Simulation summary

With r2SCAN with independent particles and HSE06's gap, where absorption reaches 1 per μm, we obtain for KSbO2 (space group C2/c, monoclinic) (gap: HSE06, wavelength: 589, thickness: 500) a photon energy at which the absorption coefficient reaches 1 μm⁻¹ of 3.39 eV.

Calculations on LiInP2Se6 (space group P-31c, trigonal) (gap: G0W0, wavelength: 475, thickness: 500) with r2SCAN+rVV10 with independent particles and G0W0's gap, where absorption reaches 1 per μm (remark: by direct transitions alone, 0.65 eV above the indirect gap) yield a photon energy at which the absorption coefficient reaches 1 μm⁻¹ of 2.88 eV.

Calculations on CsInBr3 (space group Fm-3m) with r2SCAN+rVV10 with independent particles and HSE06's gap, where absorption reaches 1 per μm (remark: by direct transitions alone, 0.75 eV above the indirect gap) yield a photon energy at which the absorption coefficient reaches 1 μm⁻¹ of 1.82 eV.

Calculations on SbSeI (antimony selenide iodide) (space group Pnma, orthorhombic) with an independent-particle absorption spectrum (r2SCAN+D4, shifted to HSE06's gap) (remark: by direct transitions alone, 0.11 eV above the indirect gap) yield a photon energy at which the absorption coefficient reaches 1 μm⁻¹ of 2.12 eV.

With PBE with independent particles and HSE06's gap, where absorption reaches 1 per μm, we obtain for DyLuS3 (space group R3, rhombohedral) (gap: HSE06, wavelength: 589, thickness: 500) (remark: by direct transitions alone, 0.45 eV above the indirect gap) a photon energy at which the absorption coefficient reaches 1 μm⁻¹ of 3.52 eV.

With r2SCAN+rVV10 with independent particles and r2SCAN+rVV10's gap, where absorption reaches 1 per μm, we obtain for K4HgP2 (space group R-3m) (remark: by direct transitions alone, 0.63 eV above the indirect gap) a photon energy at which the absorption coefficient reaches 1 μm⁻¹ of 1.91 eV.

Calculations on B4P4N4Se3 (space group Cm, monoclinic) with r2SCAN with independent particles and HSE06's gap, where absorption reaches 1 per μm (remark: by direct transitions alone, 0.22 eV above the indirect gap) yield a photon energy at which the absorption coefficient reaches 1 μm⁻¹ of 3.16 eV.

Calculations on TlCrF3 (space group I4/mcm, tetragonal) (gap: HSE06, wavelength: 589, thickness: 500) with r2SCAN+U with independent particles and HSE06's gap, where absorption reaches 1 per μm (remark: by direct transitions alone, 0.23 eV above the indirect gap) yield a photon energy at which the absorption coefficient reaches 1 μm⁻¹ of 2.67 eV.

Calculations on LiMoO2(AsO4) (space group Pna21, orthorhombic) with r2SCAN with independent particles and HSE06's gap, where absorption reaches 1 per μm (remark: by direct transitions alone, 0.15 eV above the indirect gap) yield a photon energy at which the absorption coefficient reaches 1 μm⁻¹ of 4.44 eV.

With r2SCAN+rVV10 with independent particles and HSE06's gap, where absorption reaches 1 per μm, we obtain for Rb2MgCdSb2 (space group P-6m2, hexagonal) a photon energy at which the absorption coefficient reaches 1 μm⁻¹ of 0.91 eV.

Calculations on K2CaSnO4 (space group P2/m, monoclinic) (gap: HSE06, wavelength: 589, thickness: 500) with r2SCAN with independent particles and HSE06's gap, where absorption reaches 1 per μm yield a photon energy at which the absorption coefficient reaches 1 μm⁻¹ of 3.95 eV.

Calculations on BaAlGeH (space group P3m1) with r2SCAN with independent particles and r2SCAN's gap, where absorption reaches 1 per μm (remark: by direct transitions alone, 0.40 eV above the indirect gap) yield a photon energy at which the absorption coefficient reaches 1 μm⁻¹ of 1.42 eV.